Simulation summary

- Fm-3m Ag(111) on P42/mnm SnO2(110), fit 4: r²SCAN+rVV10 (remark: this method failed a lab check: work of separation) work of separation 1.27 J/m²
- LiCu6 (space group R-3): r²SCAN phonon-limited resistivity at 300 K along the best direction in r2SCAN, with any correction for spin-orbit coupling 3.03 μΩ cm